Computed values

According to r²SCAN, Ca2Pt3GaSi4 (P-4m2) has a mean atoms-in-molecules (AIM) basin volume for Ca of 12.9 Å^3, a mean atoms-in-molecules (AIM) basin volume for Pt of 25.9 Å^3, a mean atoms-in-molecules (AIM) basin volume for Ga of 15.7 Å^3 and a mean atoms-in-molecules (AIM) basin volume for Si of 14.0 Å^3.
According to r²SCAN+U+rVV10, Na2Mn3Br8 (R-3m, #166) has a mean atoms-in-molecules (AIM) basin volume for Na of 10.1 Å^3, a mean atoms-in-molecules (AIM) basin volume for Mn of 12.2 Å^3 and a mean atoms-in-molecules (AIM) basin volume for Br of 37.1 Å^3.
According to r²SCAN+U+rVV10, Fe2AuCl6 (C2) has a mean atoms-in-molecules (AIM) basin volume for Fe of 12.4 Å^3, a mean atoms-in-molecules (AIM) basin volume for Au of 25.7 Å^3 and a mean atoms-in-molecules (AIM) basin volume for Cl of 30.1 Å^3.
At the r²SCAN level, NiAs-type ZrTe (P63/mmc, #194) shows a mean atoms-in-molecules (AIM) basin volume for Zr of 16.9 Å^3 and a mean atoms-in-molecules (AIM) basin volume for Te of 31.4 Å^3.
According to r²SCAN, Ag13In5 (Pm, #6) has a mean atoms-in-molecules (AIM) basin volume for Ag of 18.7 Å^3 and a mean atoms-in-molecules (AIM) basin volume for In of 18.9 Å^3.
At the r²SCAN+U level, GdNi2O4 (C2/c, #15) shows a mean atoms-in-molecules (AIM) basin volume for Gd of 13.7 Å^3, a mean atoms-in-molecules (AIM) basin volume for Ni of 9.2 Å^3 and a mean atoms-in-molecules (AIM) basin volume for O of 11.4 Å^3.
At the r²SCAN+rVV10 level, CsHf2Cl9 (P2/c, #13) shows a mean atoms-in-molecules (AIM) basin volume for Cs of 37.0 Å^3, a mean atoms-in-molecules (AIM) basin volume for Hf of 11.6 Å^3 and a mean atoms-in-molecules (AIM) basin volume for Cl of 31.0 Å^3.
At the r²SCAN+rVV10 level, K2H2Po (C2/c, #15) shows a mean atoms-in-molecules (AIM) basin volume for K of 25.0 Å^3, a mean atoms-in-molecules (AIM) basin volume for H of 10.9 Å^3 and a mean atoms-in-molecules (AIM) basin volume for Po of 70.8 Å^3.
According to r²SCAN, Sc2P3N7 (P-421m, #113) has a mean atoms-in-molecules (AIM) basin volume for Sc of 9.2 Å^3, a mean atoms-in-molecules (AIM) basin volume for P of 3.3 Å^3 and a mean atoms-in-molecules (AIM) basin volume for N of 13.8 Å^3.
At the r²SCAN level, Bi24B2O39 (P1) shows a mean atoms-in-molecules (AIM) basin volume for Bi of 20.3 Å^3, a mean atoms-in-molecules (AIM) basin volume for B of 1.3 Å^3 and a mean atoms-in-molecules (AIM) basin volume for O of 14.2 Å^3.
At the r²SCAN+rVV10 level, PdSeS (P3m1, #156) shows a mean atoms-in-molecules (AIM) basin volume for Pd of 15.0 Å^3, a mean atoms-in-molecules (AIM) basin volume for Se of 21.0 Å^3 and a mean atoms-in-molecules (AIM) basin volume for S of 19.6 Å^3.
At the r²SCAN level, Fe5Ni2Ir (I4/mmm, #139) shows a mean atoms-in-molecules (AIM) basin volume for Fe of 10.9 Å^3, a mean atoms-in-molecules (AIM) basin volume for Ni of 12.2 Å^3 and a mean atoms-in-molecules (AIM) basin volume for Ir of 18.3 Å^3.
According to r²SCAN, Y3MgZn2 (P4/mmm, #123) has a mean atoms-in-molecules (AIM) basin volume for Y of 19.5 Å^3, a mean atoms-in-molecules (AIM) basin volume for Mg of 28.7 Å^3 and a mean atoms-in-molecules (AIM) basin volume for Zn of 29.4 Å^3.
At the r²SCAN+rVV10 level, Ca2AsBr (C2/c, #15) shows a mean atoms-in-molecules (AIM) basin volume for Ca of 14.6 Å^3, a mean atoms-in-molecules (AIM) basin volume for As of 42.4 Å^3 and a mean atoms-in-molecules (AIM) basin volume for Br of 38.0 Å^3.
At the r²SCAN+U level, TiNbO4 (Cm) shows a mean atoms-in-molecules (AIM) basin volume for Ti of 7.3 Å^3, a mean atoms-in-molecules (AIM) basin volume for Nb of 9.7 Å^3 and a mean atoms-in-molecules (AIM) basin volume for O of 12.6 Å^3.
According to r²SCAN, UPu3P4 (Pm-3m, #221) has a mean atoms-in-molecules (AIM) basin volume for U of 21.5 Å^3, a mean atoms-in-molecules (AIM) basin volume for Pu of 20.7 Å^3 and a mean atoms-in-molecules (AIM) basin volume for P of 26.0 Å^3.